First-principles data

BaTe2F10 (C2/c) | r²SCAN+rVV10 with HSE06 band edges (remark: only lower bounds) | n-type Fermi-level limit below the conduction band edge 2.12 eV